DFT results

When SrMn2P4O14 (#2) is calculated with r²SCAN+U, the constant-volume specific heat (Cv, 298 K) is 0.619 J/(g K).